Computed values

- MgHgCd2Se4 (space group I-42m), Cd vacancy: r2SCAN+rVV10 with HSE06 band edges (remark: further charges may be stable) E_ZPL (electron capture, initial charge -1) 0.69 eV, relaxation energy for electron capture in charge state -1 0.56 eV, mean energy of the phonons coupled to electron capture by a center of charge -1 15 meV, lower bound to the Huang-Rhys S factor for electron capture at a centre in charge state -1 37.2, classical electron capture barrier for charge state -1 0.01 eV
- akimotoite (MgSiO₃), O-site N: r2SCAN with HSE06 band edges E_ZPL (electron capture, initial charge 0) 4.82 eV, relaxation energy for electron capture in charge state 0 1.37 eV, mean energy of the phonons coupled to electron capture by a center of charge 0 85 meV, lower bound to the Huang-Rhys S factor for electron capture at a centre in charge state 0 16.1, emission peak energy for radiative electron capture in charge state 0 3.45 eV
- monoclinic Hf₃O₃N₂ (space group Cm), vacancy on the O sublattice, Wyckoff position 2a (0.91, 0, 0.82): r2SCAN with HSE06 band edges E_ZPL (electron capture, initial charge +2) 2.48 eV, relaxation energy for electron capture in charge state +2 0.99 eV, mean energy of the phonons coupled to electron capture by a center of charge +2 46 meV, lower bound to the Huang-Rhys S factor for electron capture at a centre in charge state +2 21.5, classical electron capture barrier for charge state +2 0.56 eV, emission peak energy for radiative electron capture in charge state +2 1.49 eV
- Ca3In2Si3O12 (space group Ia-3d), Li on Ca's site: r2SCAN with HSE06 band edges (remark: further charges may be stable) E_ZPL (electron capture, initial charge 0) 3.96 eV, relaxation energy for electron capture in charge state 0 1.34 eV, mean energy of the phonons coupled to electron capture by a center of charge 0 66 meV, lower bound to the Huang-Rhys S factor for electron capture at a centre in charge state 0 20.3, classical electron capture barrier for charge state 0 1.27 eV, emission peak energy for radiative electron capture in charge state 0 2.62 eV
- 2H-WSe₂, Al at an interstitial site: HSE06 hybrid DFT (remark: further charges may be stable) E_ZPL (electron capture, initial charge +2) 1.17 eV, relaxation energy for electron capture in charge state +2 0.05 eV, emission peak energy for radiative electron capture in charge state +2 1.12 eV, FWHM at 300 K of the luminescence from electron capture by a centre of charge +2 0.12 eV
- inverse spinel MgGa₂O₄ (space group Imma), vacancy on the Ga sublattice, Wyckoff position 4a (0, 0, 0): r2SCAN with HSE06 band edges E_ZPL (electron capture, initial charge -2) 1.53 eV, relaxation energy for electron capture in charge state -2 1.12 eV, mean energy of the phonons coupled to electron capture by a center of charge -2 62 meV, lower bound to the Huang-Rhys S factor for electron capture at a centre in charge state -2 18.0, classical electron capture barrier for charge state -2 0.04 eV
- zircon-type LuVO₄ (space group I4₁/amd), Lu-site Zr: r2SCAN with HSE06 band edges (remark: further charges may be stable) 0–0 transition energy for hole capture starting from charge state 0 3.66 eV, Franck–Condon relaxation energy on hole trapping by the 0 charge state 0.91 eV, ⟨ħω⟩ (h⁺ capture, initial q = 0) 77 meV, lower-bound Huang-Rhys factor for capture of a hole by the defect with charge 0 11.9, classical barrier for nonradiative hole capture in charge state 0 2.08 eV, peak emission energy E_em for hole capture at charge 0 (if radiative) 2.75 eV
- monoclinic Ge(TeO₃)₂ (space group P2₁/c), O-site N, Wyck. 4e, frac. coords [0.29, 0.15, 0.99]: r2SCAN with HSE06 band edges E_ZPL (electron capture, initial charge 0) 3.27 eV, relaxation energy for electron capture in charge state 0 1.16 eV, mean energy of the phonons coupled to electron capture by a center of charge 0 49 meV, lower bound to the Huang-Rhys S factor for electron capture at a centre in charge state 0 23.5, classical electron capture barrier for charge state 0 0.95 eV, emission peak energy for radiative electron capture in charge state 0 2.10 eV
- rhombohedral SrCaTeSe (space group R3m), Ca-site Fe: r2SCAN+rVV10 with HSE06 band edges 0–0 transition energy for hole capture starting from charge state -1 1.74 eV, Franck–Condon relaxation energy on hole trapping by the -1 charge state 0.33 eV, ⟨ħω⟩ (h⁺ capture, initial q = -1) 19 meV, classical barrier for nonradiative hole capture in charge state -1 1.50 eV, peak emission energy E_em for hole capture at charge -1 (if radiative) 1.41 eV, full width at half maximum of the emission band at 300 K for hole capture at charge -1 0.32 eV
- monoclinic LiHo₃Ge₂O₈F₂ (space group C2/c), Ge-site Al: r2SCAN with HSE06 band edges E_ZPL (electron capture, initial charge 0) 4.89 eV, relaxation energy for electron capture in charge state 0 1.21 eV, mean energy of the phonons coupled to electron capture by a center of charge 0 55 meV, lower bound to the Huang-Rhys S factor for electron capture at a centre in charge state 0 21.8, classical electron capture barrier for charge state 0 2.82 eV, emission peak energy for radiative electron capture in charge state 0 3.69 eV
- monoclinic Zn₂P₂S₆ (space group C2/m), S-site As, Wyckoff 8j, x = 0.25, y = 0.33, z = 0.25: r2SCAN+rVV10 with HSE06 band edges (remark: further charges may be stable) E_ZPL (electron capture, initial charge 0) 1.95 eV, relaxation energy for electron capture in charge state 0 0.45 eV, mean energy of the phonons coupled to electron capture by a center of charge 0 34 meV, lower bound to the Huang-Rhys S factor for electron capture at a centre in charge state 0 13.0, classical electron capture barrier for charge state 0 1.27 eV, emission peak energy for radiative electron capture in charge state 0 1.51 eV
- cubic Ag₃TaS₄ (space group P4̄3m), S-site F: r2SCAN+rVV10 with HSE06 band edges 0–0 transition energy for hole capture starting from charge state 0 1.66 eV, Franck–Condon relaxation energy on hole trapping by the 0 charge state 0.66 eV, ⟨ħω⟩ (h⁺ capture, initial q = 0) 24 meV, lower-bound Huang-Rhys factor for capture of a hole by the defect with charge 0 27.2, classical barrier for nonradiative hole capture in charge state 0 0.38 eV, peak emission energy E_em for hole capture at charge 0 (if radiative) 1.00 eV
- double perovskite Sr₂YTaO₆, vacancy on the O sublattice, Wyck. 4e, frac. coords [0.18, 0.02, 0.27]: r2SCAN with HSE06 band edges (remark: further charges may be stable) 0–0 transition energy for hole capture starting from charge state +1 3.50 eV, Franck–Condon relaxation energy on hole trapping by the +1 charge state 1.13 eV, ⟨ħω⟩ (h⁺ capture, initial q = +1) 51 meV, lower-bound Huang-Rhys factor for capture of a hole by the defect with charge +1 22.3, classical barrier for nonradiative hole capture in charge state +1 1.25 eV, peak emission energy E_em for hole capture at charge +1 (if radiative) 2.38 eV
- orthorhombic CaTiO₃ (space group Pnma), antisite Ti on the Ca sublattice: r2SCAN with HSE06 band edges (remark: further charges may be stable; By its imaginary polar vibration the perfect crystal would distort at 0 K, and these numbers are for the undistorted form) 0–0 transition energy for hole capture starting from charge state +1 3.39 eV, Franck–Condon relaxation energy on hole trapping by the +1 charge state 0.95 eV, ⟨ħω⟩ (h⁺ capture, initial q = +1) 73 meV, classical barrier for nonradiative hole capture in charge state +1 1.58 eV, peak emission energy E_em for hole capture at charge +1 (if radiative) 2.45 eV, full width at half maximum of the emission band at 300 K for hole capture at charge +1 0.66 eV
- tetragonal BaTiO₃ (space group P4mm), Ba-site Eu: HSE06 hybrid DFT (remark: By its imaginary polar vibration the perfect crystal would distort at 0 K, and these numbers are for the undistorted form) 0–0 transition energy for hole capture starting from charge state 0 2.37 eV, Franck–Condon relaxation energy on hole trapping by the 0 charge state 0.98 eV, ⟨ħω⟩ (h⁺ capture, initial q = 0) 49 meV, lower-bound Huang-Rhys factor for capture of a hole by the defect with charge 0 20.2, classical barrier for nonradiative hole capture in charge state 0 0.49 eV, peak emission energy E_em for hole capture at charge 0 (if radiative) 1.39 eV
- Sr2MgTeO6 (space group C2/m), O vacancy, site 8j at 0.02 0.26 0.28: r2SCAN with HSE06 band edges (remark: further charges may be stable) E_ZPL (electron capture, initial charge +1) 2.32 eV, relaxation energy for electron capture in charge state +1 1.33 eV, mean energy of the phonons coupled to electron capture by a center of charge +1 61 meV, lower bound to the Huang-Rhys S factor for electron capture at a centre in charge state +1 21.8, classical electron capture barrier for charge state +1 0.19 eV, emission peak energy for radiative electron capture in charge state +1 0.99 eV
- trigonal Ba₅Pt₂O₉ (space group P321), O-site C, 3f position, fractional coordinates 0.15, 0, 0.5: r2SCAN with HSE06 band edges E_ZPL (electron capture, initial charge 0) 2.00 eV, relaxation energy for electron capture in charge state 0 0.67 eV, mean energy of the phonons coupled to electron capture by a center of charge 0 61 meV, lower bound to the Huang-Rhys S factor for electron capture at a centre in charge state 0 11.0, classical electron capture barrier for charge state 0 0.66 eV, emission peak energy for radiative electron capture in charge state 0 1.33 eV
- rhombohedral BaTiF₆ (space group R3̄m), Ti-site Al: r2SCAN with HSE06 band edges (remark: further charges may be stable) E_ZPL (electron capture, initial charge 0) 3.91 eV, relaxation energy for electron capture in charge state 0 2.49 eV, mean energy of the phonons coupled to electron capture by a center of charge 0 56 meV, lower bound to the Huang-Rhys S factor for electron capture at a centre in charge state 0 44.2, classical electron capture barrier for charge state 0 0.20 eV, emission peak energy for radiative electron capture in charge state 0 1.42 eV
- NASICON-type RbSn₂(PO₄)₃, Sn-site Ni, crystallographic site 6c, frac. coords. [0, 0, 0.15]: r2SCAN with HSE06 band edges (remark: further charges may be stable) 0–0 transition energy for hole capture starting from charge state -2 2.97 eV, Franck–Condon relaxation energy on hole trapping by the -2 charge state 0.71 eV, ⟨ħω⟩ (h⁺ capture, initial q = -2) 101 meV, lower-bound Huang-Rhys factor for capture of a hole by the defect with charge -2 7.1, classical barrier for nonradiative hole capture in charge state -2 1.78 eV, peak emission energy E_em for hole capture at charge -2 (if radiative) 2.26 eV
- monoclinic Sb₂S₃ (space group C2/m), antisite Sb on the S sublattice, atomic position 4i: 0.43, 0, 0.15: r2SCAN+rVV10 with HSE06 band edges 0–0 transition energy for hole capture starting from charge state -1 1.11 eV, Franck–Condon relaxation energy on hole trapping by the -1 charge state 0.17 eV, peak emission energy E_em for hole capture at charge -1 (if radiative) 0.94 eV, full width at half maximum of the emission band at 300 K for hole capture at charge -1 0.22 eV
- orthorhombic CaGeO₃ perovskite, vacancy on the Ge sublattice: r2SCAN with HSE06 band edges E_ZPL (electron capture, initial charge -3) 1.83 eV, relaxation energy for electron capture in charge state -3 1.23 eV, mean energy of the phonons coupled to electron capture by a center of charge -3 59 meV, lower bound to the Huang-Rhys S factor for electron capture at a centre in charge state -3 20.9, classical electron capture barrier for charge state -3 0.07 eV
- rhombohedral ZnInGaO₄ (space group R3m), Pt at an interstitial site: r2SCAN with HSE06 band edges (remark: further charges may be stable) E_ZPL (electron capture, initial charge +4) 1.72 eV
- orthorhombic KAuS₅ (space group Ibam), S-site As, on the crystallographic 16k site with (x, y, z) = (0.21, 0.18, 0.11): r2SCAN with HSE06 band edges 0–0 transition energy for hole capture starting from charge state -1 1.64 eV, Franck–Condon relaxation energy on hole trapping by the -1 charge state 0.25 eV, ⟨ħω⟩ (h⁺ capture, initial q = -1) 26 meV, lower-bound Huang-Rhys factor for capture of a hole by the defect with charge -1 9.5, classical barrier for nonradiative hole capture in charge state -1 1.93 eV, peak emission energy E_em for hole capture at charge -1 (if radiative) 1.39 eV
- orthorhombic Cd₄Se₃S (space group Pmn2₁), Cd-site Eu, 4b site (0.24, 0.67, 0.0): r2SCAN+rVV10 with HSE06 band edges E_ZPL (electron capture, initial charge +1) 1.06 eV, relaxation energy for electron capture in charge state +1 0.14 eV, emission peak energy for radiative electron capture in charge state +1 0.92 eV, FWHM at 300 K of the luminescence from electron capture by a centre of charge +1 0.20 eV
- tetragonal SiO₂ (space group I4̄2d), O-site C: r2SCAN with HSE06 band edges 0–0 transition energy for hole capture starting from charge state -1 5.41 eV, Franck–Condon relaxation energy on hole trapping by the -1 charge state 1.36 eV, ⟨ħω⟩ (h⁺ capture, initial q = -1) 83 meV, lower-bound Huang-Rhys factor for capture of a hole by the defect with charge -1 16.4, classical barrier for nonradiative hole capture in charge state -1 3.00 eV, peak emission energy E_em for hole capture at charge -1 (if radiative) 4.05 eV
- xenotime YPO₄ (space group I4₁/amd), O-site C: r2SCAN with HSE06 band edges (remark: further charges may be stable) 0–0 transition energy for hole capture starting from charge state -1 4.14 eV, Franck–Condon relaxation energy on hole trapping by the -1 charge state 1.08 eV, ⟨ħω⟩ (h⁺ capture, initial q = -1) 83 meV, lower-bound Huang-Rhys factor for capture of a hole by the defect with charge -1 13.1, classical barrier for nonradiative hole capture in charge state -1 2.15 eV, peak emission energy E_em for hole capture at charge -1 (if radiative) 3.05 eV
- triclinic Sr₂B₅O₉(OH)·H₂O (space group P1), B-site Be, Wyckoff position 1a (0.35, 0.16, 0.42): r2SCAN with HSE06 band edges (remark: further charges may be stable) E_ZPL (electron capture, initial charge 0) 5.55 eV, relaxation energy for electron capture in charge state 0 1.41 eV, mean energy of the phonons coupled to electron capture by a center of charge 0 97 meV, lower bound to the Huang-Rhys S factor for electron capture at a centre in charge state 0 14.4, classical electron capture barrier for charge state 0 3.05 eV, emission peak energy for radiative electron capture in charge state 0 4.14 eV
- tetragonal Sc₂TeO₆ (space group P4₂/mnm), Sc-site Mg: r2SCAN with HSE06 band edges (remark: further charges may be stable) E_ZPL (electron capture, initial charge 0) 3.54 eV, relaxation energy for electron capture in charge state 0 1.23 eV, mean energy of the phonons coupled to electron capture by a center of charge 0 57 meV, lower bound to the Huang-Rhys S factor for electron capture at a centre in charge state 0 21.4, classical electron capture barrier for charge state 0 1.09 eV, emission peak energy for radiative electron capture in charge state 0 2.31 eV
- TaRuAs (space group F-43m), C on As's site: r2SCAN with HSE06 band edges (remark: further charges may be stable) E_ZPL (electron capture, initial charge 0) 1.00 eV, relaxation energy for electron capture in charge state 0 0.30 eV, mean energy of the phonons coupled to electron capture by a center of charge 0 22 meV, lower bound to the Huang-Rhys S factor for electron capture at a centre in charge state 0 13.8, classical electron capture barrier for charge state 0 0.40 eV, emission peak energy for radiative electron capture in charge state 0 0.70 eV
- rock-salt YN, N self-interstitial: r2SCAN with HSE06 band edges 0–0 transition energy for hole capture starting from charge state 0 0.64 eV, Franck–Condon relaxation energy on hole trapping by the 0 charge state 0.32 eV, ⟨ħω⟩ (h⁺ capture, initial q = 0) 115 meV, classical barrier for nonradiative hole capture in charge state 0 0.08 eV
- bixbyite In2O3 (space group Ia-3), Al on In's site, site 8a at 0 0 0: r2SCAN with HSE06 band edges E_ZPL (electron capture, initial charge +1) 2.05 eV, relaxation energy for electron capture in charge state +1 0.80 eV, mean energy of the phonons coupled to electron capture by a center of charge +1 51 meV, lower bound to the Huang-Rhys S factor for electron capture at a centre in charge state +1 15.6, classical electron capture barrier for charge state +1 0.48 eV, emission peak energy for radiative electron capture in charge state +1 1.25 eV
- cubic Ca₂NF (space group Fd3̄m), N-site C: r2SCAN with HSE06 band edges (remark: further charges may be stable) 0–0 transition energy for hole capture starting from charge state -1 2.10 eV, Franck–Condon relaxation energy on hole trapping by the -1 charge state 0.84 eV, ⟨ħω⟩ (h⁺ capture, initial q = -1) 40 meV, lower-bound Huang-Rhys factor for capture of a hole by the defect with charge -1 21.2, classical barrier for nonradiative hole capture in charge state -1 0.47 eV, peak emission energy E_em for hole capture at charge -1 (if radiative) 1.26 eV